| formula | space group | functional | remark | result |
|---|---|---|---|---|
| Mg₃Ge₂O₅(OH)₄ | P31m | r2SCAN+rVV10 | - | magnetic moment 0.00 μB per formula unit |
| CoPdNi | P3m1 | LDA | another spin order may be lower | magnetic moment 2.73 μB/formula unit |
| IrRh₂Co₂Cu₃ | Fmmm | GGA-PBEsol | doubtful; another spin order may be lower | total spin moment per formula unit 4.70 μB |
| Ca2MgBi2 | Pm | r2SCAN+rVV10 | - | total spin moment 0.00 μB/formula unit |